{"compound": "Li2EuGe", "space_group": "Pmmn, no. 59", "method": "r²SCAN", "cell volume V [Å³]": 176.2, "number of atoms in the cell": 8}
{"compound": "Mn2PtSn", "space_group": "F-43m, no. 216", "method": "SCAN", "remark": "not the ground state", "cell volume V (Z = 4) [Å³]": 258.2}
{"compound": "MnNiZn3Cd3", "space_group": "Amm2, no. 38", "method": "GGA-PBEsol", "cell volume V (16 atoms) [Å³]": 245.6}
{"compound": "HgCdZn2Se4", "space_group": "Pmm2", "method": "PET-OMat-S (machine-learned potential)", "cell volume V [Å³]": 214.7, "number of atoms in the cell": 8}
{"compound": "MgSc2Fe", "space_group": "P4/mmm, no. 123", "method": "SevenNet-0 (machine-learned potential)", "cell volume V [Å³]": 78.78, "number of formula units Z": 1}
{"compound": "BaCaZnAs2", "space_group": "Cmc2_1, no. 36", "method": "GGA-PBEsol", "cell volume V (20 atoms) [Å³]": 515.7, "volume per atom [Å³]": 25.79}
{"compound": "C2H6Cl5SeTa", "space_group": "Cmc21", "method": "HSE06+D3", "cell volume V (60 atoms) [Å³]": 1084}
{"compound": "Mg3Ru8Sn5", "space_group": "Pm-3m, no. 221", "method": "r²SCAN", "cell volume V [Å³]": 251.8, "number of atoms in the cell": 16}
{"compound": "Fe3Al2Si", "space_group": "P4/mmm, no. 123", "method": "GGA-PBEsol", "remark": "doubtful: it relaxed to a cell whose proportions differ from the given one's by over 8%", "cell volume V [Å³]": 66.06, "number of formula units Z": 1}
{"compound": "AsS2", "space_group": "C2, no. 5", "method": "rev-vdW-DF2", "remark": "doubtful: it relaxed to a cell whose proportions differ from the given one's by over 8%", "cell volume V (Z = 8) [Å³]": 533.6}
{"compound": "SrTiO3", "space_group": "Amm2", "method": "MACE-MPA-0 (machine-learned potential)", "cell volume V (10 atoms) [Å³]": 123.7, "volume per atom [Å³]": 12.37}
{"compound": "BaWO2F4", "space_group": "Cm", "method": "r²SCAN", "cell volume V [Å³]": 239.2, "number of formula units Z": 2}
{"compound": "LaTcPO", "space_group": "P4/nmm, no. 129", "method": "r²SCAN", "cell volume V (8 atoms) [Å³]": 142.2}
{"compound": "SrAgAl", "space_group": "Pnma", "method": "r²SCAN", "cell volume V (Z = 4) [Å³]": 296.2}
{"compound": "Y3Ga2Ge2", "space_group": "C2/m, no. 12", "method": "GGA-PBEsol", "cell volume V [Å³]": 300.1, "number of formula units Z": 2}
{"compound": "WMoGe2Si2", "space_group": "P4mm, no. 99", "method": "GGA-PBE", "cell volume V [Å³]": 87.08, "number of formula units Z": 1}
{"compound": "Bi4Sb3Br21", "space_group": "R3, no. 146", "method": "r2SCAN+rVV10", "cell volume V (hexagonal axes) [Å³]": 5636, "number of formula units Z": 6}
{"compound": "RbCdSbCl6", "space_group": "P312, no. 149", "method": "GGA-PBEsol", "cell volume V (9 atoms) [Å³]": 291.9}
{"compound": "MgZn(SeCN)4", "space_group": "R3, no. 146", "method": "r²SCAN", "cell volume V (hexagonal axes) [Å³]": 943.7, "number of formula units Z": 3, "volume per atom [Å³]": 22.47}
{"compound": "Zr2CuGe4", "space_group": "Cmcm, no. 63", "method": "GGA-PBEsol", "cell volume V [Å³]": 469.9, "number of formula units Z": 4, "volume per atom [Å³]": 16.78}
{"compound": "rocksalt niobium monocarbide", "method": "GGA-PBEsol", "cell volume V (Z = 4) [Å³]": 88.11, "volume per atom [Å³]": 11.01}
{"compound": "ScZrPd", "space_group": "P4mm", "method": "r²SCAN", "cell volume V (Z = 2) [Å³]": 119.6, "volume per atom [Å³]": 19.94}
{"compound": "KNa2SbO4", "space_group": "I-42m, no. 121", "method": "r2SCAN+D3(BJ)", "cell volume V [Å³]": 252.2, "number of atoms in the cell": 16}
{"compound": "Pt3AgAuCu2", "space_group": "P1, no. 1", "method": "GGA-PBEsol", "cell volume V (Z = 1) [Å³]": 101.7}